Simulation summary

compound & symmetry & theory & colour parameter L* & color coordinate a* & b* & chroma (C*_ab) \\
\hline
yttrium antimonide YSb₂ & #62 & r²SCAN+rVV10 & 78 & -2 & -6 & 6 \\
MnRu intermetallic & #221 & r²SCAN & 79 & 4 & -3 & 5 \\
MgRhIrGa intermetallic & #216 & r²SCAN & 76 & -2 & 5 & 5 \\
Y₃Pd₅ intermetallic & #63 & r²SCAN & 75 & 2 & 1 & 2 \\
chromium iron cobalt silicide CrFeCoSi & #216 & r²SCAN & 76 & 3 & -6 & 7 \\
Hf₄SiN₃ & #194 & r²SCAN & 86 & 0.00 & -1 & 1 \\
ScZr₂Ru intermetallic & #99 & r²SCAN & 76 & 4 & -2 & 5 \\
TmCu₄Al₈ intermetallic & #139 & r²SCAN & 85 & 0.00 & -1 & 1 \\
LaAgAl₃ intermetallic & #107 & r²SCAN & 81 & 1 & 2 & 2 \\
Ta₂Nb₃Ru₃ intermetallic & #160 & r²SCAN & 83 & -1 & 1 & 2 \\
Ca₂Pt₃AgSn₄ intermetallic & #115 & r²SCAN & 82 & 0.00 & 14 & 14 \\
CaCu3Ga4 & P4/mmm & r²SCAN & 87 & -4 & 8 & 9 \\
Rh5Al & Cmmm & r²SCAN & 89 & -1 & 3 & 3 \\
scandium copper arsenide ScCuAs₂ & #129 & r²SCAN & 76 & 3 & 0.00 & 3 \\
Y₃Ag₂Sn₄ intermetallic & #12 & r²SCAN & 76 & 0.00 & 0.00 & 1 \\
In₉Ga₂Bi intermetallic & #123 & r²SCAN & 95 & 0.00 & 0.00 & 0.00 \\